Simulation summary

formula, symmetry, system, theory, calculated band gap [eV], observed
Zr3Al, Pm-3m, at 6 GPa, DFT (r2SCAN), 0.00, "Zr3Al (Pm-3m) at ambient pressure: band gap 0 eV (a metal, no gap)"
tetragonal ordered Ta0.5Nb0.5N, "P4/mmm, No. 123", -, DFT-PBE, 0.00, -
Y2ScGaN4, Cm, -, HSEsol, 1.73, -
CdIBr, P3m1, -, hybrid DFT (HSE06), 3.18, -